| formula | symmetry | functional | result | experiment |
|---|---|---|---|---|
| AsFeS | P2$_{1}$/c, #14 | r2SCAN meta-GGA | heat capacity C$_{v}$ at 50 K 5.7 J/(mol K); heat capacity C$_{v}$ at 100 K 25.5 J/(mol K); heat capacity C$_{v}$ at 200 K 53.1 J/(mol K); heat capacity C$_{v}$ at 298 K 63.6 J/(mol K); heat capacity C$_{v}$ at 600 K 71.7 J/(mol K); heat capacity C$_{v}$ at 1000 K 73.8 J/(mol K) | heat capacity 68.44 J/(mol K) (arsenopyrite, 298 K) |
| As$_{3}$Hf$_{8}$PPd$_{4}$ | Cm, #8 | PBEsol+DMFT | electronic heat capacity coefficient 20.35 mJ/(mol K²) | - |
| Al$_{2}$In$_{6}$N$_{10}$SnZn | P1, #1 | r²SCAN, harmonic, at constant volume | C$_{V}$(298 K) from r2SCAN harmonic phonons 370 J/(mol K) | - |
| Ge$_{2}$Ni$_{9}$V | P4/mmm, #123 | r2SCAN meta-GGA | energy above the ground-state hull 3 meV/atom; cohesive energy (E$_{coh}$) 4.76 eV per atom; density of states at the Fermi level 0.41 per eV per atom; bare Sommerfeld coefficient 11.6 mJ/(mol K²); crystallographic density D$_{x}$ 9.14 g/cm³ | - |